First-principles data

With DFT (PBE), we obtain for Fe7Co (C2/m, no. 12) a conventional cell volume (16 atoms) of 183.6 Å³.

With PET-MAD-S 1.6+D3(BJ) (machine-learned potential), we obtain for YSc2Al2N5 (C2/m, no. 12) a conventional cell volume of 427.3 Å³ and a number of formula units Z of 4.

With r²SCANh, we obtain for topaz-OH (Al2SiO4(OH)2) (Pnma, no. 62) a conventional cell volume of 354.2 Å³ and a number of atoms in the cell of 44.

Calculations on Li2AlCrO4 (C2/m, no. 12) with r²SCAN+U yield a conventional cell volume (Z = 2) of 134.1 Å³ and a volume per atom of 8.380 Å³.

Calculations on C2HgN2Te2 (Cmce) with r²SCAN+D3(BJ) yield a conventional cell volume of 684.3 Å³ and a number of atoms in the cell of 28.

With PET-OMAD-S (machine-learned potential), we obtain for TeO2 (Fdd2) a conventional cell volume (24 atoms) of 370.5 Å³.

With MS1, we obtain for SrSc2O4 (strontium scandate) (Ama2, no. 40) a conventional cell volume (28 atoms) of 494.9 Å³ and a volume per atom of 17.68 Å³.

Calculations on Zn2Al2S5 (C2) with r2SCAN meta-GGA yield a conventional cell volume of 373.1 Å³ and a number of atoms in the cell of 18.